formula, space group, functional, remark, result
MgIn₁₄Bi, "Amm2, orthorhombic", DFT-r2SCAN, -, density 7.22 g cm⁻³
amorphous Sn33Zn30Zr23Ga14 oxide, -, r²SCAN+rVV10, a learned potential made the glass, density 5.898 g cm⁻³; Young's modulus E 119 GPa; average coordination number of the cations 5.35; bond length averaged over all bonds 2.044 Å; energy of formation ΔEf -2.23 eV/atom